| Compound | Space group | System | Method | Share of a single magnetic ion species in the poorer gap edge's states by dynamical mean field theory (DMFT) [%] |
|---|---|---|---|---|
| double perovskite WFeCa2O6 | - | - | PBEsol+DMFT at 600 K | 6 |
| CaTi2O4 (calcium titanium oxide) | Pmmn | double counting: following, bands: r2scan, kelvin: 600 | r2SCAN+DMFT at 600 K | 0.00 |